Calculated properties

r²SCAN predicts that YbNaSe2 in No. 166 has a reflectivity (450 nm) of 17 %, a reflectivity (550 nm) of 12 %, a reflectivity (633 nm) of 9 % and a reflectivity (650 nm) of 9 %.
r2SCAN+SOC gives ordered SrSe0.5S0.5 in No. 166 an energy separation between the VBM and the split-off band of 0.28 eV, a valence-band spin splitting Δv of 0.00 meV, a linear-in-k valence-band spin-splitting parameter of 0.00 eV Å, a conduction-electron spin splitting of 0.00 meV and a conduction band spin splitting parameter αc of 0.00 eV Å.
r2SCAN+rVV10 predicts that S76Sb24 glass (remark: a learned potential made the glass) has a density of 3.31 g/cm3.
r2SCAN+rVV10 gives Y6CaTe8 in No. 225 a volume of 30.7 Å3/atom.